crystal; symmetry; theory; result
stannite Cu₂HgSiTe₄; -; PET-MAD-S 1.6 (machine-learned potential); "unit cell volume 449.4 Å³; number of atoms in the cell 16; volume per atom 28.09 Å³"
potassium magnesium antimonide KMgSb; P4/nmm; r2SCAN; "unit cell volume 191.8 Å³; number of atoms in the cell 6; volume per atom 31.97 Å³"
tetraboron carbide; Cm; r2SCAN+rVV10; "unit-cell volume 216.0 Å³; number of atoms in the cell 30"
hexagonal chromium disilicide; -; r2SCAN; "unit cell volume 104.3 Å³; number of atoms in the cell 9"
CuCdAlTe3; C2221; HSE06; "unit cell volume 721.2 Å³; number of formula units Z 4; volume per atom 30.05 Å³"
lutetium nickelate perovskite; P2₁/c; r2SCAN+U; "cell volume 205.6 Å³; number of atoms in the cell 20"
CuTlSn2P4; I-4; PBEsol; volume of the conventional unit cell (Z = 2) 375.0 Å³
cesium thallium selenide CsTlSe₂; I-4m2; HSEsol; volume of the unit cell (Z = 2) 263.5 Å³
CsRb2Ag3As2; R-3m; HSE06; "cell volume V (hexagonal axes) 762.5 Å³; number of formula units Z 3"
MoWSi₂C₄; P3m1; AM05; "unit cell volume 90.72 Å³; number of formula units Z 1"
titanium tantalum carbide TiTaC₂; P4/mmm; PBE; "unit cell volume 42.91 Å³; number of atoms in the cell 4; volume per atom 10.73 Å³"
Ba2GaSnAs; P21/m; PBEsol; unit cell volume (Z = 2) 344.4 Å³